First-principles data

With DFT (PBEsol), we obtain for Mn (Fm-3m, #225) a conventional cell volume (4 atoms) of 41.43 Å³ and a volume per atom of 10.36 Å³.
With r2SCAN meta-GGA, we obtain for YCo2Ga2B (P4/mmm) a unit-cell volume (Z = 1) of 83.76 Å³.
Calculations on Ti5Ta4Co (P4/mmm, #123) with DFT (PBEsol) yield a unit-cell volume of 160.9 Å³ and a number of atoms in the cell of 10.
With r2SCAN meta-GGA, we obtain for BaTeS3 (Pnma) a unit cell volume (Z = 4) of 581.8 Å³.
With DFT (PBE), we obtain for InAl2SbAs2 (Imm2) a unit cell volume of 329.9 Å³, a number of formula units Z of 2 and a volume per atom of 27.49 Å³.
Calculations on Cd3SeTe2 (Imm2, #44) with bond-order (force field) yield a cell volume V (Z = 2) of 380.6 Å³.
With r²SCAN+D3(BJ), we obtain for hcp Ar (P63/mmc) (remark: doubtful: two programs disagree under rVV10) a unit cell volume of 74.26 Å³ and a number of atoms in the cell of 2.
With r2SCAN meta-GGA, we obtain for Hf4RuAg3 (P4/mmm, #123) a unit cell volume (Z = 1) of 150.1 Å³ and a volume per atom of 18.76 Å³.
Calculations on HgMgSeTe (Pmm2, #25) with PET-OMat-S (machine-learned potential) yield a cell volume V (4 atoms) of 128.4 Å³.
With r²SCAN+rVV10, we obtain for BaSrHf2O6 (Fm-3m, #225) a unit cell volume of 566.5 Å³ and a number of formula units Z of 4.
Calculations on 4H-Ge (P63/mmc, #194) with r2SCAN meta-GGA yield a conventional cell volume of 183.0 Å³, a number of atoms in the cell of 8 and a volume per atom of 22.88 Å³.
Calculations on AuSn2 (I4/mcm, #140) with HSE06 hybrid DFT (remark: doubtful: it relaxed to a cell whose proportions differ from the given one's by over 8%) yield a unit cell volume of 285.0 Å³ and a number of atoms in the cell of 12.
With r²SCAN+D4, we obtain for NbSI2 (C2, #5) a cell volume of 515.4 Å³, a number of atoms in the cell of 16 and a volume per atom of 32.21 Å³.
With MS-PBEl, we obtain for Ag2ZnSiSe2S2 (C2, #5) a unit cell volume of 364.5 Å³ and a number of formula units Z of 2.
Calculations on Pb2Sn2HgTe5 (Cm) with r²SCAN+SOC yield a unit cell volume (Z = 2) of 673.7 Å³ and a volume per atom of 33.69 Å³.
With PET-OMat-S (machine-learned potential), we obtain for TiTaMo2 (P4mm) a volume of the unit cell of 66.02 Å³ and a number of formula units Z of 1.